First-principles data

r²SCAN+rVV10 with HSE06 band edges run on Tl(0001) on MgCO3(10−14) (calcite structure) finished: electron barrier = 2.07 eV
r²SCAN, with independent particles run on Ga2 Ge1 Pr2 (space group Cmcm) finished: film's extinction coefficient k at 365 nm = 2.57, film's refractive index n at 365 nm = 2.83
DFT-r2SCAN run on Hf6 Si1 Zn23 (space group Fm3̄m) finished: elastic constant (C11) = 184 GPa, elastic constant (C12) = 84.9 GPa, elastic constant (C44) = 79.2 GPa
DFT-r2SCAN run on La7Zn (space group Fm-3m) finished: bulk modulus = 28 GPa
r²SCAN with HSE06 band edges run on orthorhombic perovskite SZO (space group Pnma), N substituting for O, site 8d at 0.21 0.54 0.71 (remark: further charges may be stable) finished: zero phonon line (electron capture at charge 0) = 3.16 eV, relaxation energy (electron capture at charge 0) = 1.25 eV, mean phonon energy (electron capture at charge 0) = 54 meV, lower bound on the Huang Rhys factor (electron capture at charge 0) = 23.0, emission peak if radiative (electron capture at charge 0) = 1.91 eV
DFT-r2SCAN run on Pd2 Sc1 Zr1 (space group P4/mmm) finished: permittivity at 633 nm (ε1) = -7.3, permittivity at 633 nm (ε2) = 6.7
r²SCAN+rVV10 run on chalcopyrite cadmium tin arsenide, neutral missing As atom, As-rich finished: unrelaxed formation energy = 2.46 eV
DFT-r2SCAN run on Au2 Ba6 Pd1 Pt1 (space group R3) finished: field gradient Vzz (Pd) = -0.28 ×10²¹ V/m², field gradient's asymmetry (Pd) = 0.00, quadrupole coupling size (Pd) = 4.41 MHz, highest NQR line (Pd) = 1.32 MHz
DFT (LDA) run on Zr2BAs (space group Cmcm) (remark: doubtful: it includes the strain energy of another functional's geometry) finished: formation energy = -0.87 eV/atom
r²SCAN+rVV10 run on Tl2CeSe2Cl2 (space group I4/mmm) finished: mean Bader charge (Tl) = 0.68 e, mean Bader charge (Ce) = 1.95 e, mean Bader charge (Se) = -0.96 e, mean Bader charge (Cl) = -0.69 e
r²SCAN+U run on F6 Ga1 Ni1 (space group R3̄) finished: bulk modulus = 46 GPa
DFT-r2SCAN run on La1 Ni1 Sb1 (space group I4₁md) finished: computed band gap = 0.00 eV